First-principles data

r²SCAN gives Ba₃BiO₆ in P2₁/c, no. 14 a volume of the conventional unit cell (Z = 2) of 367.8 Å³.

r²SCAN predicts that SrIrZn₂ in R3m, no. 160 has a volume of the conventional unit cell (hexagonal axes) of 264.8 Å³, a number of formula units Z of 3 and a volume per atom of 22.07 Å³.

GGA-PBEsol predicts that KNaPbHgCl₆ in R3, no. 146 has a volume of the conventional unit cell (hexagonal axes) of 853.9 Å³, a number of formula units Z of 3 and a volume per atom of 28.46 Å³.

r²SCAN predicts that Tl2HgSnTe4 in I-42m has a volume of the conventional unit cell of 543.0 Å³ and a number of formula units Z of 2.

MACE-MPA-0 (machine-learned potential) predicts that Na₆SiSe in P-6m2, no. 187 has a volume of the conventional unit cell of 212.6 Å³ and a number of formula units Z of 1.

GGA-PBEsol gives PtIrGeSi in Pmn2₁, no. 31 a volume of the conventional unit cell of 120.7 Å³ and a number of formula units Z of 2.

r²SCAN predicts that Zn4GaAl7 in P3m1 has a volume of the conventional unit cell of 187.2 Å³ and a number of formula units Z of 1.

r²SCAN gives Cd₂As₃I in C2/c, no. 15 a volume of the conventional unit cell (Z = 4) of 652.8 Å³.

rev-vdW-DF2 gives Si₃As₄ in P-43m, no. 215 a volume of the conventional unit cell of 154.4 Å³, a number of atoms in the cell of 7 and a volume per atom of 22.06 Å³.

r2SCAN+rVV10 predicts that InTiTe₂ in R3m, no. 160 has a volume of the conventional unit cell (hexagonal axes) of 330.2 Å³, a number of atoms in the cell of 12 and a volume per atom of 27.52 Å³.

DFT-LDA predicts that CuZnAlP₂ in Pmmm, no. 47 has a volume of the conventional unit cell of 84.48 Å³ and a number of atoms in the cell of 5.

r²SCAN gives SrTe₂ in C2/c, no. 15 a volume of the conventional unit cell (12 atoms) of 444.2 Å³ and a volume per atom of 37.02 Å³.

r2SCAN+D4 predicts that VS₂I₂ in P-1, no. 2 has a volume of the conventional unit cell of 281.3 Å³ and a number of atoms in the cell of 10.

r²SCAN gives YMoFe₁₁ in Imm2, no. 44 a volume of the conventional unit cell of 347.9 Å³ and a number of atoms in the cell of 26.

r²SCAN gives LiFeF₃ in Cmc2₁, no. 36 a volume of the conventional unit cell of 220.8 Å³ and a number of formula units Z of 4.

r²SCAN gives Ba₂CaNbO₆ in C2/m, no. 12 a volume of the conventional unit cell of 308.0 Å³ and a number of formula units Z of 2.

r²SCAN predicts that B3 MgS has a volume of the conventional unit cell (8 atoms) of 181.7 Å³.

SevenNet-0+D3(BJ) (machine-learned potential) predicts that BaSrTi₂O₆ in P4mm, no. 99 has a volume of the conventional unit cell (10 atoms) of 125.5 Å³.

WC predicts that CrIn in Fd-3m, no. 227 has a volume of the conventional unit cell of 280.8 Å³ and a number of formula units Z of 8.

GGA-PBEsol gives Pb5SSe4 in C2/m a volume of the conventional unit cell of 557.0 Å³, a number of formula units Z of 2 and a volume per atom of 27.85 Å³.

r²SCAN predicts that Hf9Ni11 in I4/m has a volume of the conventional unit cell (Z = 2) of 614.4 Å³ and a volume per atom of 15.36 Å³.

SevenNet-l3i5 (machine-learned potential) gives NaGe in Fd-3m, no. 227 a volume of the conventional unit cell (Z = 8) of 361.3 Å³ and a volume per atom of 22.58 Å³.

r²SCAN gives Li₂InCl₃ in Immm, no. 71 a volume of the conventional unit cell of 268.2 Å³, a number of formula units Z of 2 and a volume per atom of 22.35 Å³.

DFT-LDA gives TiVS₂Se₂ in P-3m1, no. 164 (remark: doubtful) a volume of the conventional unit cell (Z = 1) of 105.1 Å³ and a volume per atom of 17.52 Å³.

GAM gives InAl3N2As2 in R3m a volume of the conventional unit cell (hexagonal axes) of 439.1 Å³ and a number of atoms in the cell of 24.

MACE-MPA-0 (machine-learned potential) predicts that ScCoPt₂ in P4/mmm, no. 123 has a volume of the conventional unit cell of 60.72 Å³ and a number of atoms in the cell of 4.

r2SCAN+D3(BJ) predicts that Ti₂VS₄Te₂ in C2/m, no. 12 has a volume of the conventional unit cell (Z = 2) of 387.8 Å³ and a volume per atom of 21.54 Å³.

MACE-MPA-0 (machine-learned potential) gives PdCu₄Ga in F-43m, no. 216 a volume of the conventional unit cell (24 atoms) of 319.7 Å³.

AM05 gives ZrMo5N6 in C2/m a volume of the conventional unit cell (Z = 2) of 245.2 Å³.

MACE-MPA-0+D3(BJ) (machine-learned potential) predicts that SbAsO₄ in I4₁/a, no. 88 has a volume of the conventional unit cell of 295.8 Å³ and a number of formula units Z of 4.

r²SCAN gives Ta₂V₃Si₄ in P2₁/c, no. 14 a volume of the conventional unit cell of 248.8 Å³ and a number of atoms in the cell of 18.

r²SCAN predicts that Ru3Te2 in R32 has a volume of the conventional unit cell (hexagonal axes, 15 atoms) of 294.2 Å³.